{"compound": "UHBr2", "space_group": "P6_3/mmc, #194", "method": "r²SCAN+rVV10", "main component Vzz of the EFG tensor at H [×10²¹ V/m²]": -0.43, "quadrupole asymmetry parameter for hydrogen": 0.09, "magnitude of e²qQ/h at the H site [MHz]": 0.030, "highest nuclear quadrupole resonance frequency of hydrogen [MHz]": 0.023, "main component Vzz of the EFG tensor at Br [×10²¹ V/m²]": 3.00, "quadrupole asymmetry parameter for bromine": 0.03}
{"compound": "ordered W0.75Mo0.25Se2", "space_group": "P-6m2, #187", "system": "start: r²SCAN, carriers: holes", "method": "G0W0@r²SCAN, with spin-orbit coupling where it matters, at 300 K", "G0W0 hole density-of-states effective mass [m₀]": 1.04}
{"compound": "chalcopyrite BeSnP2", "system": "electrons as charge carriers", "method": "r²SCAN + spin-orbit coupling", "Seebeck coefficient (1e+18 cm⁻³ doping, 300 K) [μV K⁻¹]": -459, "Seebeck coefficient (1e+19 cm⁻³ doping, 300 K) [μV K⁻¹]": -264, "Seebeck coefficient (1e+20 cm⁻³ doping, 300 K) [μV K⁻¹]": -97, "Seebeck coefficient (1e+21 cm⁻³ doping, 300 K) [μV K⁻¹]": -41}
{"compound": "Ho2Te5", "space_group": "Cmcm, #63", "method": "r²SCAN+rVV10", "real part of the dielectric constant at a wavelength of 633 nm": 0.02, "imaginary part of the dielectric function at 633 nm": 3.3}
{"compound": "rhombohedral Al4C3", "space_group": "R-3m, #166", "system": "+1% uniaxial strain along [11-20]", "method": "PBEsol on HSE06 bands + spin-orbit coupling", "isotropic average of the electron mobility at T = 300 K [cm²/(V s)]": 218.8, "electron mobility along the stress direction at 300 K [cm²/(V s)]": 445.0, "average electron mobility perpendicular to the stress at 300 K [cm²/(V s)]": 105.7, "directionally averaged hole mobility at 300 K [cm²/(V s)]": 45.75, "hole mobility along the stress direction at 300 K [cm²/(V s)]": 28.20, "300 K mobility of holes averaged over directions perpendicular to the stress [cm²/(V s)]": 54.52}
{"compound": "MgSnGe2O6", "space_group": "R3, #146", "method": "rVV10", "frequency of the lowest Γ-point optical mode (negative values denote imaginary frequencies) [1/cm]": 60.78}
{"compound": "MgCrSF5", "space_group": "P1, #1", "method": "r²SCAN+U", "incompressibility [GPa]": 13}
{"compound": "SrTiN2", "space_group": "P4/nmm, #129", "system": "Cr substituting for Ti (CrTi), in the growth that favours it most", "method": "r²SCAN with HSE06 band edges", "remark": "further charges may be stable", "defect formation energy of the +2 charge state for EF at the valence band edge [eV]": -1.23, "defect formation energy of the +1 charge state for EF at the valence band edge [eV]": -0.91}
{"compound": "Al4B6O15", "space_group": "R3", "system": "(10-10) surface, ending in 2 O over B3O3 (out of B4O4), Al, B, O, 2 O (out of BO2) and O, from the bulk band edges", "method": "HSE", "E_vac − E_VBM [eV]": 8.8}
{"compound": "CaSiTeO6", "space_group": "P-31c, #163", "method": "r²SCAN", "shortest Si–O distance [Å]": 1.80, "shortest Te–O distance [Å]": 1.92, "shortest Ca–O distance [Å]": 2.38}
{"compound": "SrNb2O6", "space_group": "C2/m", "method": "MACE-MPA-0 (machine-learned potential)", "frequency of the lowest Γ-point optical mode (negative values denote imaginary frequencies) [1/cm]": 96.32}
{"compound": "Sr3TiRuO7", "space_group": "I4mm, #107", "method": "HSE", "calculated band-gap energy [eV]": 0.0}
{"compound": "TaVRuGa", "space_group": "F-43m, #216", "method": "r²SCAN", "saturation magnetisation μ_0M_s [T]": 0.58, "spin polarization at the Fermi level [%]": -38}
{"compound": "cubic BaZrO3", "space_group": "Pm-3m", "system": "electrons", "method": "r²SCAN + spin-orbit coupling", "Seebeck coefficient (1e+18 cm⁻³ doping, 600 K) [μV K⁻¹]": -634, "Seebeck coefficient (1e+19 cm⁻³ doping, 600 K) [μV K⁻¹]": -437, "Seebeck coefficient (1e+20 cm⁻³ doping, 600 K) [μV K⁻¹]": -247, "Seebeck coefficient (1e+21 cm⁻³ doping, 600 K) [μV K⁻¹]": -98}
{"compound": "CdZn2BiSb", "space_group": "P3m1, #156", "system": "1 + 1 superlattice", "method": "GGA-PBEsol", "calculated band-gap energy [eV]": 0.0}
{"compound": "PtGeSe", "space_group": "Pca2_1, #29", "method": "r²SCAN+rVV10", "largest principal value of the r2SCAN BTE lattice thermal conductivity tensor at 300 K [W m-1 K-1]": 19.24}
{"compound": "ordered Hf0.5Zr0.5TiAs", "space_group": "I4mm, #107", "method": "r²SCAN", "incompressibility [GPa]": 148}
{"compound": "ordered zincblende Si0.5Ge0.5", "system": "Br_i diffusion, q = +1", "method": "CCSD(T) embedded in RPA+", "remark": "At the highest saddle the closed shell isn't the lowest electronic state; The region's orbitals weren't clearly set apart from the rest in both structures, so the two regions may not be alike; The program warned of embedding_orbital_count_uncertain; not checked against measurements", "3D migration barrier [eV]": 1.86}
{"compound": "ordered ZnS0.4Se0.6", "space_group": "Imm2, #44", "system": "+2.4% uniaxial strain along [010], other dimensions held", "method": "GGA-PBEsol", "low-frequency dielectric constant": 10}
{"compound": "HgZnSe2", "space_group": "I-42d", "method": "r²SCAN+rVV10 and r²SCAN", "maximum longitudinal piezoelectric coefficient e33* [C/m2]": 0.32, "maximum longitudinal piezoelectric coefficient d33* [pC/N]": 5.5, "largest piezoelectric shear constant d [pC/N]": 9.6, "absolute value of the hydrostatic piezoelectric modulus dh [pC/N]": 0.0, "longitudinal piezoelectric g constant maximised over direction [mV m/N]": 38.3, "largest electromechanical coupling k_t² [%]": 0.7}
{"compound": "AlB5N6", "space_group": "P3m1, #156", "method": "PBE0@PBE", "calculated direct gap Eg,dir [eV]": 6.804}
{"compound": "RhAl2", "space_group": "Fd-3m, #227", "method": "r²SCAN", "formation energy per atom [eV per atom]": -0.8}
{"compound": "C6H9N3S2", "space_group": "P2_1, #4", "method": "LDA", "calculated direct gap Eg,dir [eV]": 1.634}
{"compound": "CrCmO4", "space_group": "I4_122, #98", "method": "r²SCAN+U shifted to the HSE06 gap", "ordinary-ray index of refraction at a wavelength of 589 nm": 2.84, "refractive index nc at 589 nm": 3.01}
{"compound": "ordered Hg0.75Cd0.25S", "space_group": "I-42m, #121", "system": "electrons as charge carriers", "method": "r²SCAN + spin-orbit coupling", "remark": "The undoped crystal's own electrons and holes change the coefficient by 10 μV/K or more up to 10¹⁸ per cm³ at 600 K and up to 10¹⁹ at 900 K, and the second set's often at heavier doping and lower temperature too. Those values hang on the gap, and on giving electrons and holes the same relaxation time. r2SCAN usually makes a gap too narrow. HSE06 gives these bands a gap of 0.82 eV", "maximum power factor divided by relaxation time at 300 K [×10¹⁰ W/(m K² s)]": 0.68, "maximum power factor divided by relaxation time at 600 K [×10¹⁰ W/(m K² s)]": 2.1, "maximum power factor divided by relaxation time at 900 K [×10¹⁰ W/(m K² s)]": 4.4}
{"compound": "Cu3Mn(PO4)4", "space_group": "Pm", "method": "HSE", "CBM effective mass [m₀]": 0.75}
{"compound": "Mn2IrGe", "space_group": "P4/mmm, #123", "method": "r²SCAN", "worst-axis ρ0λ [×10⁻¹⁶ Ω m²]": 24.1}
{"compound": "Pt4AuZn10", "space_group": "R-3m", "method": "r²SCAN", "average volume per atom [Å³/atom]": 17}
{"compound": "NaScPuBr6", "space_group": "P-31c, #163", "method": "r²SCAN+rVV10", "in-plane electron effective mass m*ab [m₀]": 2.6}
{"compound": "YSc5Ga6O18", "space_group": "P3, #143", "method": "MACE-MPA-0 (machine-learned potential)", "transverse elastic wave velocity in the polycrystal [km s⁻¹]": 4.000, "Debye temperature ΘD from the average sound velocity [K]": 589.1}
{"compound": "RbTlO2", "space_group": "R-3m, #166", "method": "r²SCAN", "calculated band-gap energy [eV]": 1.3}
{"compound": "Ga2AlN3", "space_group": "P3m1, #156", "system": "at 5 GPa", "method": "GGA-PBEsol", "frequency of the lowest Γ-point optical mode (negative values denote imaginary frequencies) [1/cm]": 119.2, "isotropic average of the lattice thermal conductivity tensor at 300 K [W m-1 K-1]": 147.8, "κL (⊥ c, 300 K) [W m-1 K-1]": 166.2, "lattice thermal conductivity in the c direction at 300 K [W m-1 K-1]": 111.0, "average lattice thermal conductivity of the isotopically pure crystal at 300 K [W m-1 K-1]": 165.7}